Within r2SCAN + spin-orbit coupling, CB electrons in CaTe₂O₅ [P2₁/c] is found to have a max. power factor/τ (T = 300 K) of 4.3 ×10¹⁰ W/(m K² s), a max. power factor/τ (T = 600 K) of 9.7 ×10¹⁰ W/(m K² s) and a max. power factor/τ (T = 900 K) of 13 ×10¹⁰ W/(m K² s).

CB electrons in KMo₃Se₃ [P6₃/m] was studied in HSE06 + spin-orbit coupling, where its max. power factor/τ (T = 600 K) equals 10 ×10¹⁰ W/(m K² s) and its max. power factor/τ (T = 900 K) equals 9.4 ×10¹⁰ W/(m K² s).

Mobile holes (h⁺) in LaAg₅F₈ [I4̄m2] was studied in r2SCAN + spin-orbit coupling (remark: The undoped crystal's own electrons and holes change the coefficient by 10 μV/K or more up to 10¹⁹ per cm³ at 900 K, and the second set's often at heavier doping and lower temperature too. Those values hang on the gap, and on giving electrons and holes the same relaxation time. r2SCAN usually makes a gap too narrow. HSE06 gives these bands a gap of 2.62 eV; The holes are so heavy that they may hop rather than move in bands, which the calculation assumes), where its max. power factor/τ (T = 300 K) equals 9.0 ×10¹⁰ W/(m K² s), its max. power factor/τ (T = 600 K) equals 8.1 ×10¹⁰ W/(m K² s) and its max. power factor/τ (T = 900 K) equals 7.5 ×10¹⁰ W/(m K² s).

Within HSE06 + spin-orbit coupling, holes in Cu3TaTe4 [P-43m] is found to have a max. power factor/τ (T = 300 K) of 5.3 ×10¹⁰ W/(m K² s), a max. power factor/τ (T = 600 K) of 17 ×10¹⁰ W/(m K² s) and a max. power factor/τ (T = 900 K) of 31 ×10¹⁰ W/(m K² s).

Mobile holes (h⁺) in LaCuMgSe₃ [P2₁/m] was studied in r2SCAN + spin-orbit coupling (remark: The undoped crystal's own electrons and holes change the coefficient by 10 μV/K or more up to 10¹⁸ per cm³ at 900 K, and the second set's often at heavier doping and lower temperature too. Those values hang on the gap, and on giving electrons and holes the same relaxation time. r2SCAN usually makes a gap too narrow. HSE06 gives these bands a gap of 1.49 eV), where its max. power factor/τ (T = 300 K) equals 9.1 ×10¹⁰ W/(m K² s), its max. power factor/τ (T = 600 K) equals 15 ×10¹⁰ W/(m K² s) and its max. power factor/τ (T = 900 K) equals 19 ×10¹⁰ W/(m K² s).

Holes in SrSnS2 [Cm] was studied in HSE06 + spin-orbit coupling, where its max. power factor/τ (T = 300 K) equals 6.6 ×10¹⁰ W/(m K² s), its max. power factor/τ (T = 600 K) equals 23 ×10¹⁰ W/(m K² s) and its max. power factor/τ (T = 900 K) equals 43 ×10¹⁰ W/(m K² s).

Mobile holes (h⁺) in SrP₃ [C2/m] was studied in HSE06 + spin-orbit coupling, where its maximum power factor per unit relaxation time (PF/τ) for Seebeck magnitudes ≥ 100 μV/K at 300 K equals 6.3 ×10¹⁰ W/(m K² s).

Mobile holes (h⁺) in BeGeSb₂ [I4̄2d] was studied in r2SCAN + spin-orbit coupling (remark: The undoped crystal's own electrons and holes change the coefficient by 10 μV/K or more up to 10¹⁹ per cm³ at 300 K, up to 10¹⁹ at 600 K and up to 10²⁰ at 900 K, and the second set's often at heavier doping and lower temperature too. Those values hang on the gap, and on giving electrons and holes the same relaxation time. r2SCAN usually makes a gap too narrow. HSE06 gives these bands a gap of 0.36 eV), where its maximum power factor per unit relaxation time (PF/τ) for Seebeck magnitudes ≥ 100 μV/K at 600 K equals 15 ×10¹⁰ W/(m K² s) and its maximum power factor per unit relaxation time (PF/τ) for Seebeck magnitudes ≥ 100 μV/K at 900 K equals 33 ×10¹⁰ W/(m K² s).

Holes in BaCaZnSb2 [Cmc21] was studied in HSE06 + spin-orbit coupling, where its max. power factor/τ (T = 300 K) equals 3.4 ×10¹⁰ W/(m K² s), its max. power factor/τ (T = 600 K) equals 11 ×10¹⁰ W/(m K² s) and its max. power factor/τ (T = 900 K) equals 21 ×10¹⁰ W/(m K² s).

Electrons in NbO2 [P21/c] was studied in r2SCAN + spin-orbit coupling (remark: The undoped crystal's own electrons and holes change the coefficient by 10 μV/K or more up to 10¹⁹ per cm³ at 600 K and up to 10²⁰ at 900 K, and the second set's often at heavier doping and lower temperature too. Those values hang on the gap, and on giving electrons and holes the same relaxation time. r2SCAN usually makes a gap too narrow. HSE06 gives these bands a gap of 1.16 eV), where its max. power factor/τ (T = 300 K) equals 12 ×10¹⁰ W/(m K² s), its max. power factor/τ (T = 600 K) equals 37 ×10¹⁰ W/(m K² s) and its max. power factor/τ (T = 900 K) equals 65 ×10¹⁰ W/(m K² s).

Within r2SCAN + spin-orbit coupling, CB electrons in SrTaF₇ [P2₁/m] (remark: The electrons are so heavy that they may hop rather than move in bands, which the calculation assumes) is found to have a max. power factor/τ (T = 300 K) of 3.8 ×10¹⁰ W/(m K² s), a max. power factor/τ (T = 600 K) of 2.8 ×10¹⁰ W/(m K² s) and a max. power factor/τ (T = 900 K) of 2.1 ×10¹⁰ W/(m K² s).

Within r2SCAN + spin-orbit coupling, electrons in K2Ba3Cu2Sb2S10 [C2/m] is found to have a max. power factor/τ (T = 300 K) of 11 ×10¹⁰ W/(m K² s), a max. power factor/τ (T = 600 K) of 18 ×10¹⁰ W/(m K² s) and a max. power factor/τ (T = 900 K) of 21 ×10¹⁰ W/(m K² s).

Within HSE06 + spin-orbit coupling, mobile holes (h⁺) in AgBS₂ [R3c] is found to have a max. power factor/τ (T = 300 K) of 6.4 ×10¹⁰ W/(m K² s), a max. power factor/τ (T = 600 K) of 13 ×10¹⁰ W/(m K² s) and a max. power factor/τ (T = 900 K) of 16 ×10¹⁰ W/(m K² s).

Within HSE06 + spin-orbit coupling, holes in NaZnP [P4/nmm] is found to have a max. power factor/τ (T = 300 K) of 26 ×10¹⁰ W/(m K² s), a max. power factor/τ (T = 600 K) of 66 ×10¹⁰ W/(m K² s) and a max. power factor/τ (T = 900 K) of 97 ×10¹⁰ W/(m K² s).

Within r2SCAN + spin-orbit coupling, CB electrons in BaSr₂Ti₂O₇ [I4/mmm] is found to have a max. power factor/τ (T = 300 K) of 9.8 ×10¹⁰ W/(m K² s), a max. power factor/τ (T = 600 K) of 21 ×10¹⁰ W/(m K² s) and a max. power factor/τ (T = 900 K) of 31 ×10¹⁰ W/(m K² s).

Within HSE06 + spin-orbit coupling, mobile holes (h⁺) in Sr₄SbNTe [Cmcm] is found to have a max. power factor/τ (T = 300 K) of 4.8 ×10¹⁰ W/(m K² s), a max. power factor/τ (T = 600 K) of 16 ×10¹⁰ W/(m K² s) and a max. power factor/τ (T = 900 K) of 30 ×10¹⁰ W/(m K² s).

CB electrons in BaAg₂GeSe₄ [I222] was studied in HSE06 + spin-orbit coupling, where its max. power factor/τ (T = 300 K) equals 5.3 ×10¹⁰ W/(m K² s), its max. power factor/τ (T = 600 K) equals 15 ×10¹⁰ W/(m K² s) and its max. power factor/τ (T = 900 K) equals 23 ×10¹⁰ W/(m K² s).

Within HSE06 + spin-orbit coupling, CB electrons in ZnGa₂Te₄ (zinc gallium telluride) [P4̄2m] is found to have a max. power factor/τ (T = 300 K) of 6.5 ×10¹⁰ W/(m K² s), a max. power factor/τ (T = 600 K) of 20 ×10¹⁰ W/(m K² s) and a max. power factor/τ (T = 900 K) of 38 ×10¹⁰ W/(m K² s).

Within HSE06 + spin-orbit coupling, mobile holes (h⁺) in ordered GeSe₀.₇₅S₀.₂₅ [Pmn2₁] is found to have a maximum power factor per unit relaxation time (PF/τ) for Seebeck magnitudes ≥ 100 μV/K at 600 K of 54 ×10¹⁰ W/(m K² s).

CB electrons in Sc₂OSe₂ [C2/m] was studied in r2SCAN + spin-orbit coupling, where its max. power factor/τ (T = 300 K) equals 6.4 ×10¹⁰ W/(m K² s), its max. power factor/τ (T = 600 K) equals 17 ×10¹⁰ W/(m K² s) and its max. power factor/τ (T = 900 K) equals 28 ×10¹⁰ W/(m K² s).

Within HSE06 + spin-orbit coupling, CB electrons in Sr₂P₄O₁₂·6H₂O [P1̄] is found to have a max. power factor/τ (T = 300 K) of 3.0 ×10¹⁰ W/(m K² s), a max. power factor/τ (T = 600 K) of 8.3 ×10¹⁰ W/(m K² s) and a max. power factor/τ (T = 900 K) of 15 ×10¹⁰ W/(m K² s).

CB electrons in ordered SrSe₀.₂S₀.₈ [C2/m] was studied in HSE06 + spin-orbit coupling, where its max. power factor/τ (T = 300 K) equals 10 ×10¹⁰ W/(m K² s), its max. power factor/τ (T = 600 K) equals 29 ×10¹⁰ W/(m K² s) and its max. power factor/τ (T = 900 K) equals 51 ×10¹⁰ W/(m K² s).

Mobile holes (h⁺) in CaZr₄O₉ [C2/m] was studied in HSE06 + spin-orbit coupling, where its max. power factor/τ (T = 300 K) equals 2.1 ×10¹⁰ W/(m K² s), its max. power factor/τ (T = 600 K) equals 6.6 ×10¹⁰ W/(m K² s) and its max. power factor/τ (T = 900 K) equals 9.8 ×10¹⁰ W/(m K² s).

Mobile holes (h⁺) in YMgInS₄ [Imma] was studied in r2SCAN + spin-orbit coupling (remark: The undoped crystal's own electrons and holes change the coefficient by 10 μV/K or more up to 10¹⁸ per cm³ at 900 K, and the second set's often at heavier doping and lower temperature too. Those values hang on the gap, and on giving electrons and holes the same relaxation time. r2SCAN usually makes a gap too narrow. HSE06 gives these bands a gap of 1.69 eV), where its maximum power factor per unit relaxation time (PF/τ) for Seebeck magnitudes ≥ 100 μV/K at 300 K equals 13 ×10¹⁰ W/(m K² s).

Within r2SCAN + spin-orbit coupling, mobile holes (h⁺) in MgCdGe₂As₄ [I4̄] (remark: The undoped crystal's own electrons and holes change the coefficient by 10 μV/K or more up to 10¹⁸ per cm³ at 900 K, and the second set's often at heavier doping and lower temperature too. Those values hang on the gap, and on giving electrons and holes the same relaxation time. r2SCAN usually makes a gap too narrow. HSE06 gives these bands a gap of 1.10 eV) is found to have a max. power factor/τ (T = 300 K) of 8.4 ×10¹⁰ W/(m K² s), a max. power factor/τ (T = 600 K) of 29 ×10¹⁰ W/(m K² s) and a max. power factor/τ (T = 900 K) of 51 ×10¹⁰ W/(m K² s).

CB electrons in ordered CdTe₀.₅Se₀.₅ [R3m] was studied in HSE06 + spin-orbit coupling, where its max. power factor/τ (T = 300 K) equals 1.3 ×10¹⁰ W/(m K² s), its max. power factor/τ (T = 600 K) equals 3.5 ×10¹⁰ W/(m K² s) and its max. power factor/τ (T = 900 K) equals 6.3 ×10¹⁰ W/(m K² s).

Mobile holes (h⁺) in BaLa₂TiN₄ [Cmcm] was studied in HSE06 + spin-orbit coupling, where its max. power factor/τ (T = 300 K) equals 12 ×10¹⁰ W/(m K² s), its max. power factor/τ (T = 600 K) equals 20 ×10¹⁰ W/(m K² s) and its max. power factor/τ (T = 900 K) equals 27 ×10¹⁰ W/(m K² s).

Within HSE06 + spin-orbit coupling, mobile holes (h⁺) in SrLaAl₃O₇ [Cmm2] (remark: The holes are so heavy that they may hop rather than move in bands, which the calculation assumes) is found to have a max. power factor/τ (T = 300 K) of 8.8 ×10¹⁰ W/(m K² s), a max. power factor/τ (T = 600 K) of 11 ×10¹⁰ W/(m K² s) and a max. power factor/τ (T = 900 K) of 11 ×10¹⁰ W/(m K² s).

CB electrons in Ag₂GaAlTe₄ [I4̄] was studied in r2SCAN + spin-orbit coupling, where its maximum power factor per unit relaxation time (PF/τ) for Seebeck magnitudes ≥ 100 μV/K at 300 K equals 1.7 ×10¹⁰ W/(m K² s) and its maximum power factor per unit relaxation time (PF/τ) for Seebeck magnitudes ≥ 100 μV/K at 600 K equals 14 ×10¹⁰ W/(m K² s).

Within r2SCAN + spin-orbit coupling, mobile holes (h⁺) in Sn₃(PO₄)F₃ [R3] is found to have a max. power factor/τ (T = 300 K) of 21 ×10¹⁰ W/(m K² s), a max. power factor/τ (T = 600 K) of 30 ×10¹⁰ W/(m K² s) and a max. power factor/τ (T = 900 K) of 33 ×10¹⁰ W/(m K² s).

Mobile holes (h⁺) in Ca₃GeO [Pnma] was studied in r2SCAN + spin-orbit coupling (remark: The undoped crystal's own electrons and holes change the coefficient by 10 μV/K or more up to 10¹⁸ per cm³ at 600 K and up to 10¹⁹ at 900 K, and the second set's often at heavier doping and lower temperature too. Those values hang on the gap, and on giving electrons and holes the same relaxation time. r2SCAN usually makes a gap too narrow. HSE06 gives these bands a gap of 0.65 eV), where its maximum power factor per unit relaxation time (PF/τ) for Seebeck magnitudes ≥ 100 μV/K at 600 K equals 19 ×10¹⁰ W/(m K² s).

Within r2SCAN + spin-orbit coupling, mobile holes (h⁺) in Cu₂HgSiSe₂S₂ [C2] (remark: The undoped crystal's own electrons and holes change the coefficient by 10 μV/K or more up to 10¹⁸ per cm³ at 600 K and up to 10¹⁹ at 900 K, and the second set's often at heavier doping and lower temperature too. Those values, of which some even have their sign reversed, hang on the gap, and on giving electrons and holes the same relaxation time. r2SCAN usually makes a gap too narrow. HSE06 gives these bands a gap of 1.19 eV) is found to have a maximum power factor per unit relaxation time (PF/τ) for Seebeck magnitudes ≥ 100 μV/K at 300 K of 20 ×10¹⁰ W/(m K² s).